PdTl₃Na₃O₈ (R3̄m); r²SCAN; Tl 6s electron count per atom (filled states) 0.8; centroid of the occupied Tl 6s PDOS (E_VBM = 0) -5.15 eV; Tl 6p electron count per atom (filled states) 0.7; centroid of the occupied Tl 6p PDOS (E_VBM = 0) -2.99 eV; Pd 4d electron count per atom (filled states) 7.9; centroid of the occupied Pd 4d PDOS (E_VBM = 0) -3.42 eV
BeNi₂Sc₂ (C2/c); r²SCAN; Sc 3d electron count per atom (filled states) 1.8; barycentre of the filled part of the Sc 3d band referenced to the Fermi energy -2.09 eV; Ni 3d electron count per atom (filled states) 8.8; barycentre of the filled part of the Ni 3d band referenced to the Fermi energy -2.31 eV
WIn₆O₁₂ (R3̄); r²SCAN; In 5s electron count per atom (filled states) 0.5; centroid of the occupied In 5s PDOS (E_VBM = 0) -4.58 eV; In 5p electron count per atom (filled states) 0.7; centroid of the occupied In 5p PDOS (E_VBM = 0) -2.88 eV; W 5d electron count per atom (filled states) 3.0; centroid of the occupied W 5d PDOS (E_VBM = 0) -3.98 eV
RaUO3 (Imma); r²SCAN+U; U 6d electron count per atom (filled states) 1.5; centroid of the occupied U 6d PDOS (E_VBM = 0) -4.93 eV; U 5f electron count per atom (filled states) 2.8; centroid of the occupied U 5f PDOS (E_VBM = 0) -1.32 eV; O 2p electron count per atom (filled states) 4.9; centroid of the occupied O 2p PDOS (E_VBM = 0) -4.14 eV
EuHP₄O₁₂ (P1̄); r²SCAN; Eu 5d electron count per atom (filled states) 1.1; centroid of the occupied Eu 5d PDOS (E_VBM = 0) -3.50 eV; Eu 4f electron count per atom (filled states) 6.1; centroid of the occupied Eu 4f PDOS (E_VBM = 0) -0.68 eV; H 1s electron count per atom (filled states) 0.4; centroid of the occupied H 1s PDOS (E_VBM = 0) -7.72 eV
Zn₃IrZr₄ (Pmmm); r²SCAN; Zr 4d electron count per atom (filled states) 3.4; barycentre of the filled part of the Zr 4d band referenced to the Fermi energy -2.32 eV; Ir 5d electron count per atom (filled states) 7.9; barycentre of the filled part of the Ir 5d band referenced to the Fermi energy -3.53 eV; Zn 3d electron count per atom (filled states) 9.9; barycentre of the filled part of the Zn 3d band referenced to the Fermi energy -7.59 eV
ordered Na₁.₅Li₀.₅RuO₃ (C2/m); r²SCAN; Ru 4d electron count per atom (filled states) 5.9; centroid of the occupied Ru 4d PDOS (E_VBM = 0) -3.63 eV; O 2p electron count per atom (filled states) 5.0; centroid of the occupied O 2p PDOS (E_VBM = 0) -4.18 eV
ordered CoAs₀.₂₅P₀.₇₅ (Pm); r²SCAN; Co 3d electron count per atom (filled states) 8.0; barycentre of the filled part of the Co 3d band referenced to the Fermi energy -2.59 eV; As 4s electron count per atom (filled states) 1.6; barycentre of the filled part of the As 4s band referenced to the Fermi energy -12.49 eV; As 4p electron count per atom (filled states) 3.5; barycentre of the filled part of the As 4p band referenced to the Fermi energy -5.22 eV
C₉H₁₃NO₆S (P2₁); r²SCAN+rVV10; C 2p electron count per atom (filled states) 2.8; centroid of the occupied C 2p PDOS (E_VBM = 0) -4.36 eV; H 1s electron count per atom (filled states) 0.6; centroid of the occupied H 1s PDOS (E_VBM = 0) -5.76 eV; O 2p electron count per atom (filled states) 4.8; centroid of the occupied O 2p PDOS (E_VBM = 0) -3.21 eV
W3Te2Se4 (P-6m2); r²SCAN+rVV10; W 5d electron count per atom (filled states) 5.1; centroid of the occupied W 5d PDOS (E_VBM = 0) -3.08 eV; Te 5s electron count per atom (filled states) 1.8; centroid of the occupied Te 5s PDOS (E_VBM = 0) -11.37 eV; Te 5p electron count per atom (filled states) 4.1; centroid of the occupied Te 5p PDOS (E_VBM = 0) -3.33 eV
InPt₉Ni₂ (P4/mmm); r²SCAN; Ni 3d electron count per atom (filled states) 8.7; barycentre of the filled part of the Ni 3d band referenced to the Fermi energy -1.93 eV; Pt 5d electron count per atom (filled states) 9.0; barycentre of the filled part of the Pt 5d band referenced to the Fermi energy -3.48 eV; In 5s electron count per atom (filled states) 1.1; barycentre of the filled part of the In 5s band referenced to the Fermi energy -6.92 eV
PdSr₂Na₃O₆ (C2/m); r²SCAN; Pd 4d electron count per atom (filled states) 7.8; barycentre of the filled part of the Pd 4d band referenced to the Fermi energy -3.88 eV; O 2p electron count per atom (filled states) 5.1; barycentre of the filled part of the O 2p band referenced to the Fermi energy -1.57 eV
InCu₂Gd (Fm3̄m); r²SCAN; In 5s electron count per atom (filled states) 1.2; barycentre of the filled part of the In 5s band referenced to the Fermi energy -5.96 eV; In 5p electron count per atom (filled states) 2.6; barycentre of the filled part of the In 5p band referenced to the Fermi energy -2.44 eV
Ba2HfP2N6 (R-3m); r²SCAN; N 2p electron count per atom (filled states) 4.3; centroid of the occupied N 2p PDOS (E_VBM = 0) -3.19 eV
ZnCo₂Ti₅Zr₂ (P4/mbm); r²SCAN; Zr 4d electron count per atom (filled states) 3.2; barycentre of the filled part of the Zr 4d band referenced to the Fermi energy -1.48 eV; Ti 3d electron count per atom (filled states) 2.9; barycentre of the filled part of the Ti 3d band referenced to the Fermi energy -1.54 eV; Co 3d electron count per atom (filled states) 7.9; barycentre of the filled part of the Co 3d band referenced to the Fermi energy -2.28 eV
MoRhO₄ (I4₁md); r²SCAN+U; Rh 4d electron count per atom (filled states) 7.2; centroid of the occupied Rh 4d PDOS (E_VBM = 0) -2.87 eV; Mo 4d electron count per atom (filled states) 3.6; centroid of the occupied Mo 4d PDOS (E_VBM = 0) -4.69 eV; O 2p electron count per atom (filled states) 4.8; centroid of the occupied O 2p PDOS (E_VBM = 0) -4.74 eV
Ga₆InY₁₂ (Im3̄); r²SCAN; Ga 4s electron count per atom (filled states) 1.1; barycentre of the filled part of the Ga 4s band referenced to the Fermi energy -6.28 eV; Ga 4p electron count per atom (filled states) 2.5; barycentre of the filled part of the Ga 4p band referenced to the Fermi energy -1.75 eV
PaHg₂F₇ (Cc); r²SCAN+rVV10; F 2p electron count per atom (filled states) 5.5; centroid of the occupied F 2p PDOS (E_VBM = 0) -3.44 eV
TiZrSb (Pnma); r²SCAN; Zr 4d electron count per atom (filled states) 3.3; barycentre of the filled part of the Zr 4d band referenced to the Fermi energy -2.01 eV; Ti 3d electron count per atom (filled states) 3.0; barycentre of the filled part of the Ti 3d band referenced to the Fermi energy -1.42 eV; Sb 5s electron count per atom (filled states) 1.5; barycentre of the filled part of the Sb 5s band referenced to the Fermi energy -10.48 eV
Eu₃As₂S₈ (R3̄c); r²SCAN+rVV10; S 3p electron count per atom (filled states) 4.5; centroid of the occupied S 3p PDOS (E_VBM = 0) -3.85 eV
MnRb₆I₈ (R3̄); r²SCAN+U+rVV10; Rb 4p electron count per atom (filled states) 6.0; centroid of the occupied Rb 4p PDOS (E_VBM = 0) -9.83 eV; Mn 3d electron count per atom (filled states) 5.2; centroid of the occupied Mn 3d PDOS (E_VBM = 0) -3.53 eV; I 5p electron count per atom (filled states) 5.7; centroid of the occupied I 5p PDOS (E_VBM = 0) -0.86 eV
NbTiZrHf (P4mm); r²SCAN; Hf 5d electron count per atom (filled states) 3.0; barycentre of the filled part of the Hf 5d band referenced to the Fermi energy -1.46 eV; Zr 4d electron count per atom (filled states) 3.1; barycentre of the filled part of the Zr 4d band referenced to the Fermi energy -1.41 eV; Ti 3d electron count per atom (filled states) 2.8; barycentre of the filled part of the Ti 3d band referenced to the Fermi energy -1.43 eV
EuRhP₂O₈ (C2/m); r²SCAN; P 3p electron count per atom (filled states) 1.0; barycentre of the filled part of the P 3p band referenced to the Fermi energy -6.39 eV; O 2p electron count per atom (filled states) 4.9; barycentre of the filled part of the O 2p band referenced to the Fermi energy -4.25 eV
FrCuO2 (Cmcm); r²SCAN; Cu 3d electron count per atom (filled states) 9.0; centroid of the occupied Cu 3d PDOS (E_VBM = 0) -3.14 eV; O 2p electron count per atom (filled states) 5.1; centroid of the occupied O 2p PDOS (E_VBM = 0) -2.53 eV